When ordered Cd0.5Hg0.5Te [P-4m2] is calculated with DFT-PBEsol, the lowest zone-centre optic mode frequency (negative when imaginary) is 25.56 cm⁻¹, the mean linear thermal expansivity at 300 K is 5.417 ×10⁻⁶ K⁻¹, the Gruneisen gamma at 300 K is 0.573, the heat capacity at 300 K under constant pressure is 49.00 J/(mol K) and the entropy at 298.15 K is 100.82 J/(mol K).